Calculated properties

Ba$_{2}$Sb in I4/mmm by PBEsol with spin–orbit coupling -> TCR at 300 K 0.34 % per K, 77 K resistivity 34 μΩ·cm, 8 nm wire resistivity at 300 K along the best of three axes 120 μΩ·cm, current-weighted electron mean free path at 300 K 3.0 nm, Drude momentum relaxation time at 300 K 7.1 fs, κ$_{el}$ at 300 K from the Wiedemann–Franz relation 5.1 W m⁻¹ K⁻¹